First-principles data

- Zr2CS (R-3m): DFT (r2SCAN) compression modulus 165 GPa [experimental value: Zr2CS (MAX phase, P63/mmc): bulk modulus = 186 GPa]
- In2Al3As4Sb (No. 8): DFT (r2SCAN) volume per atom 26.1 Å³ per atom
- WCu3 (No. 221): hybrid DFT (HSE06) DOS near E_F (about ±0.2 eV) 0.500 states/eV per atom, spin polarization near the Fermi level -55.14 %, maximum local spin moment 1.302 μ_B
- Sr3OTe2 (No. 15): r2SCAN+rVV10 elastic modulus c11 63.2 GPa, elastic modulus c12 18.3 GPa, elastic modulus c13 23.4 GPa, elastic modulus c22 73.8 GPa, elastic modulus c23 28.8 GPa, elastic modulus c33 80.2 GPa
- TaCoRuGa (No. 216), Ru-99 Mossbauer data: DFT (r2SCAN) chemical isomer shift of Ru relative to ruthenium metal -0.15 mm/s, Ru Mössbauer quadrupole coupling constant e²qQ -0.04 mm/s, V_zz(Ru) -0.55 ×10²¹ V/m², EFG asymmetry (Ru) 0.00
- KGdSiTe4 (No. 4): r2SCAN+rVV10 formation energy relative to the convex hull 10 meV atom⁻¹, cohesive energy per atom 3.83 eV per atom, mass density 5.07 g/cm^3, ΔH_f (incl. SOC) -0.956 eV per atom
- Ba2MgAu3In4 (P-4m2): DFT (r2SCAN) mean net atomic charge of Ba from Bader analysis 1.29 e, mean net atomic charge of Mg from Bader analysis 1.36 e, mean net atomic charge of Au from Bader analysis -1.19 e, mean net atomic charge of In from Bader analysis -0.09 e
- NiScF6 (R-3), at 600 K: r2SCAN+U lattice thermal conductivity 3.0 W/m-K, isotopically pure lattice thermal conductivity 3.0 W/m-K, lattice thermal conductivity at a grain size of 100 nm 2.8 W/m-K, thermal diffusivity α (lattice only) 1.0 mm²/s, heat capacity at constant volume (C_v) 3.03 MJ/(m³ K), anharmonic phonon linewidth as a percentage of phonon frequency (weighted by heat capacity) 7.0